First-principles data

Calculations on ErNiNpO6 in P-31c with hybrid DFT (HSE06) (remark: 4f moments left out) yield a largest magnitude of the magnetisation integrated over one Ni-centred atomic sphere of 1.69 Bohr magnetons.